Calculated properties

Q: What does r2SCAN+U give for orthorhombic Cu2WO4 (Cmc21, orthorhombic)?
A: The unit-cell volume is 366.0 Å³ and the number of formula units Z is 4.

Q: What does r2SCAN+SOC give for Sc2Rh4Zn2B (I4/mmm)?
A: The unit-cell volume is 255.1 Å³ and the number of formula units Z is 2.